Calculated properties

tetragonal Sc2RhGa in P4/mmm, No. 123 was studied in r²SCAN, where its cell volume V (4 atoms) equals 70.36 Å³.

orthorhombic ScZr2In3 in Cmmm, No. 65 was studied in MACE-MPA-0 (machine-learned potential), where its unit cell volume equals 266.8 Å³ and its number of atoms in the cell equals 12.

Within r²SCAN, cubic Ba2Au6ZnSi in Fm-3m, No. 225 is found to have a cell volume V of 977.2 Å³ and a number of atoms in the cell of 40.

cristobalite-type BPO4 in I-4 was studied in MACE-MPA-0 (machine-learned potential), where its conventional cell volume equals 132.8 Å³ and its number of formula units Z equals 2.

YScO3 in R32 was studied in GGA-PBEsol, where its unit-cell volume (hexagonal axes, Z = 6) equals 385.6 Å³ and its volume per atom equals 12.85 Å³.

Within GGA-PBEsol, cubic CoNi2 in Fm-3m, No. 225 is found to have a conventional cell volume (12 atoms) of 149.2 Å³.

Within HSE06, tetragonal KAgZnTe2 in I-4m2, No. 119 is found to have a volume of the conventional unit cell of 299.5 Å³, a number of atoms in the cell of 10 and a volume per atom of 29.95 Å³.

Within r2SCAN+D3(BJ)-ATM, monoclinic Li3TaO4 (trilithium tantalate) in C2/m, No. 12 is found to have a cell volume (16 atoms) of 147.0 Å³ and a volume per atom of 9.190 Å³.

Within HSE06+D3(BJ), triclinic CdZnI3Br in P1, No. 1 is found to have a unit cell volume of 216.7 Å³ and a number of formula units Z of 1.

Heusler TiRu2Al in Fm-3m was studied in HSE06, where its volume of the unit cell (Z = 4) equals 219.2 Å³.

Within r2SCAN+rVV10, triclinic C15H13NO3 in P-1, No. 2 is found to have a conventional cell volume of 567.7 Å³ and a number of atoms in the cell of 64.

Within HSE06, monoclinic AgZnCdTlS4 in C2, No. 5 is found to have a volume of the conventional unit cell of 385.1 Å³, a number of atoms in the cell of 16 and a volume per atom of 24.07 Å³.

Within r²SCAN, orthorhombic Ti3VO8 in C222, No. 21 is found to have a unit-cell volume (24 atoms) of 271.4 Å³.

orthorhombic TlY2PuO8 in Cmmm, No. 65 was studied in r²SCAN, where its volume of the conventional unit cell equals 350.4 Å³ and its number of formula units Z equals 2.

monoclinic Er2Mn3Sb3O14 in C2/m, No. 12 was studied in PBE+U, where its unit-cell volume (44 atoms) equals 542.5 Å³ and its volume per atom equals 12.33 Å³.

orthorhombic Cd6MgZnS6Se2 in Fmm2, No. 42 was studied in GGA-PBEsol, where its unit cell volume equals 1570 Å³ and its number of formula units Z equals 4.

monoclinic BaRuO3 (barium ruthenium trioxide) in P21/m, No. 11 was studied in r²SCAN, where its unit cell volume equals 139.3 Å³ and its number of formula units Z equals 2.

Within HSE06, trigonal YGaN2 in P3121, No. 152 is found to have a cell volume V of 164.1 Å³, a number of formula units Z of 3 and a volume per atom of 13.68 Å³.

cubic Fr3RhH6 in Fm-3m, No. 225 was studied in r²SCAN, where its volume of the unit cell equals 802.8 Å³, its number of formula units Z equals 4 and its volume per atom equals 20.07 Å³.

LaIn3 in Pm-3m was studied in r2SCANh, where its volume of the unit cell (4 atoms) equals 107.9 Å³ and its volume per atom equals 26.97 Å³.

cubic Ti4C3N in Pm-3m, No. 221 was studied in AM05, where its volume of the conventional unit cell (8 atoms) equals 77.60 Å³.

Within r²SCAN, trigonal GeTeSe in P3m1, No. 156 is found to have a unit-cell volume (Z = 1) of 73.41 Å³ and a volume per atom of 24.47 Å³.

orthorhombic Nb5B4N2 in Immm, No. 71 was studied in r²SCAN, where its conventional cell volume equals 231.7 Å³ and its number of formula units Z equals 2.

Within r²SCAN, orthorhombic CrMnB3 in Cmcm, No. 63 is found to have a unit cell volume (20 atoms) of 160.2 Å³ and a volume per atom of 8.010 Å³.